{"formula": "sinoite (disilicon dinitride oxide)", "case": "O-on-N antisite defect (ON)", "xc": "HSE06", "(-1/+1) transition level above the valence band [eV]": 4.56, "(-1/+1) transition level below the conduction band [eV]": 2.05}
{"formula": "TbAg(C2O4)(SO4)·H2O", "sg": "C2/m", "xc": "r2SCAN+rVV10", "mean Ag Bader volume [Å^3]": 19.6, "mean Tb Bader volume [Å^3]": 13.3, "mean H Bader volume [Å^3]": 1.7, "mean C Bader volume [Å^3]": 4.6, "mean S Bader volume [Å^3]": 3.5, "mean O Bader volume [Å^3]": 15.3}
{"formula": "tetragonal VCr2Cu intermetallic", "sg": "P4/mmm, tetragonal", "xc": "r2SCAN", "formation enthalpy [eV/atom]": 0.23}
{"formula": "tetragonal BaAgSeF", "sg": "P4/nmm, tetragonal", "case": "Br incorporated on the Se sublattice (BrSe)", "xc": "r2SCAN with HSE06 band edges", "remark": "further charges may be stable", "(-1/+1) transition level above the valence band [eV]": 2.02, "(-1/+1) transition level below the conduction band [eV]": 0.25}